Q: What does r2SCAN give for lanthanum zirconium oxide (La2Zr2O7) (space group C2/m)?
A: The r2SCAN gap without SOC is 4.60 eV.

Q: What does r2SCAN give for the cerium uranium antimonide CeUSb2 (space group P-3m1)?
A: The maximum local magnetic moment is 2.65 μ_B, the spontaneous magnetization is 0.35 T, the magnitude of the spin polarization at the Fermi level is 96 % and the FM stabilisation energy against the most favourable competing order is 10 meV per magnetic atom.

Q: What does r2SCAN+rVV10 shifted to the HSE06 gap give for CaPbSn2Cl8 (space group P-1)?
A: The index of refraction at 13° to the a-axis for a wavelength of 589 nm is 2.03, the refractive index n at 28° from [010] (λ = 589 nm) is 2.07 and the RI at 589 nm (28° from the c axis) is 2.11.

Task: estimate the r2SCAN result for Rb4IrO4 (space group C2/m).
Answer: DOS effective mass m_d* of the conduction band 10 m_e, effective density of states in the conduction band at 300 K 8.4e+20 cm^-3, gap to the next-higher conduction band in the same spin channel 0.00 eV, hole effective mass m_h* 18 m_e, density of states effective mass of holes 14 m_e and valence band effective density of states N_v at 300 K 1.4e+21 cm^-3

Task: estimate the r2SCAN with HSE06's shift result for amorphous Sb39Ga21Te40 (remark: a learned potential made the glass; this method failed a lab check: Tauc gap, between like materials).
Answer: theoretical Tauc band gap 0.583 eV

Q: What does optB88-vdW+U+SOC give for LaCuF6 (space group R-3)?
A: The max. atomic spin moment m_s is 1.156 μ_B and the maximum absolute site-resolved orbital moment m_orb is 0.106 μ_B.

Task: estimate the BEEF-vdW result for ordered WTiTe2.5Se1.5 (space group Pm).
Answer: DOS near E_F (about ±0.4 eV) 0.458 states/eV per atom

Task: estimate the r2SCAN+rVV10 result for barium aluminum sulfide (BaAl2S4) (space group P4/nbm).
Answer: root-mean-square displacement of Ba along one axis at 0 K 0.042 angstrom, root-mean-square displacement of Al along one axis at 0 K 0.052 angstrom and root-mean-square displacement of S along one axis at 0 K 0.054 angstrom

Task: estimate the r2SCAN result for intermetallic Rh4AuAl5 (space group P4/mmm).
Answer: real part of the dielectric function at 633 nm -7.9 and Im(ε) at 633 nm 15

Q: What does perturbation theory (r2SCAN) give for ordered AgIn0.5Al0.5O2 (space group P-3m1)?
A: The electronic dielectric constant supplied to AMSET is 5.2.

Task: estimate the AM05 result for Nb6GaPt (space group Pm-3).
Answer: DOS near E_F (about ±0.2 eV) 1.490 states/eV per atom

Q: What does r2SCAN give for a random alloy of Sn(O1−xSx)2 (x = 0.25) (space group P4_2/mnm) (remark: The cell didn't keep the structure that is given, since its atoms moved up to 1.2 Å from their sites, so its values are those of a distorted form)?
A: The ΔH_mix is 182.1 meV per atom, the Ω (regular solution model) is 1.457 eV per shared site, the mass density is 5.99 g/cc and the (V − V_Vegard)/V_Vegard is 1.4 %.

Task: estimate the r2SCAN+rVV10 result for ordered Rb1.5K0.5AuSb (space group Pm).
Answer: electron effective mass m_e* along the b direction 0.23 m_e, electron effective mass along a direction 14° from [10−1] 0.61 m_e and electron effective mass along a direction 10° from [101] 0.74 m_e

Task: estimate the r2SCAN with HSE06 band edges result for a Li substitutional on Zn in wurtzite-stannite CZSiS (at the chemical potential limit most favorable to the defect).
Answer: E_f(q = 0, E_F = E_VBM) 0.73 eV and E_f(q = -1, E_F = E_VBM) 0.90 eV

Q: What does r2SCAN+U give for TiV2O4 (space group Fd-3m)?
A: The mean Ti on-site force constant is 470 N/m, the mean V on-site force constant is 228 N/m and the mean O on-site force constant is 200 N/m.

Task: estimate the r2SCAN+rVV10 result for Sr2Bi2O2Te3 (space group C2/m) (at 300 K).
Answer: force from third-order IFCs as % of that from second-order IFCs at classical thermal displacements 20, 100 × τ_4ph⁻¹/τ_total⁻¹ for heat-carrying modes 11 and percentage contribution of tunneling to thermal conductivity 7

Q: What does r2SCAN give for BaCaRu2O8 (space group R-3)?
A: The root mean square atomic displacement (Ba, ∥ c, 298 K) is 0.111 angstrom, the √⟨u_⊥c²⟩ of Ba at 298 K is 0.160 angstrom, the root mean square atomic displacement (Ca, ∥ c, 298 K) is 0.128 angstrom, the √⟨u_⊥c²⟩ of Ca at 298 K is 0.122 angstrom, the root mean square atomic displacement (Ru, ∥ c, 298 K) is 0.132 angstrom and the √⟨u_⊥c²⟩ of Ru at 298 K is 0.104 angstrom.

Q: What does r2SCAN give for intermetallic CaNi2Pt (space group R-3m)?
A: The electronic DOS at the Fermi energy is 0.58 per eV per atom.

Task: estimate the r2SCAN, harmonic result for intermetallic ZrGa3 (space group Pm-3m).
Answer: min ω_opt(Γ) (r2SCAN, < 0 if imaginary) 114 1/cm, highest optical phonon frequency at the Gamma point calculated with r2SCAN without LO/TO splitting 227 1/cm, minimum r2SCAN phonon frequency at cell-doubling zone-boundary points (negative if imaginary) 65 1/cm, r2SCAN imaginary soft-mode frequency (most negative value, 0 if none) 0 1/cm, upper limit of the r2SCAN phonon spectrum 232 1/cm and phonon DOS centroid (r2SCAN) 141 1/cm

Task: estimate the r2SCAN result for MgNiRh2 (space group I-4m2).
Answer: mean net atomic charge of Mg from Bader analysis 1.60 e, mean net atomic charge of Ni from Bader analysis -0.23 e and mean net atomic charge of Rh from Bader analysis -0.68 e

Task: estimate the HSE06 result for SiI2Br (space group C2/m).
Answer: theoretical minimum direct band gap 4.09 eV, theoretical electronic band gap E_g with SOC included 3.72 eV and theoretical smallest same-k valence-to-conduction gap with SOC 3.84 eV

Task: estimate the HSE06 result for the barium calcium protactinium oxide BaCaPa2O7 (space group I-4m2).
Answer: theoretical minimum direct band gap 5.05 eV, theoretical electronic band gap E_g with SOC included 4.62 eV and theoretical smallest same-k valence-to-conduction gap with SOC 4.65 eV

Q: What does r2SCAN give for the (10-11) surface of Ti (space group P6/mmm) (ending in Ti over Ti and Ti)?
A: The outward relaxation of surface Ti atoms relative to the slab center is 0.00 angstrom.

Task: estimate the r2SCAN result for CeGdO2S (space group P3m1).
Answer: effective mass of electrons 4.20 m_e